HSE predicts that Fe on Sr's site in BaSrO2 [R-3m] has a (2+/+) charge transition level above the VBM of 0.70 eV, a (2+/+) charge transition level below the CBM of 3.30 eV, a (+/0) charge transition level above the VBM of 2.31 eV and a (+/0) charge transition level below the CBM of 1.69 eV.